{"compound": "6H-SiC", "space_group": "P63mc", "system": "started as P63mc", "method": "DFT (LDA)", "remark": "doubtful: it includes the strain energy of another functional's geometry", "total energy per atom referenced to the zinc-blende (B3) structure [meV/atom]": -1.01}
{"compound": "cadmium telluride", "space_group": "P63/mmc", "method": "DFT (LDA)", "remark": "doubtful: it includes the strain energy of another functional's geometry", "total energy per atom referenced to the zinc-blende (B3) structure [meV/atom]": 142.5}
{"compound": "hexagonal zinc sulfide", "system": "started as wurtzite", "method": "Stillinger-Weber (force field)", "total energy per atom referenced to the zinc-blende (B3) structure [meV/atom]": 0.01}
{"compound": "wurtzite boron phosphide", "method": "DFT-PBEsol", "total energy per atom referenced to the zinc-blende (B3) structure [meV/atom]": 9.61}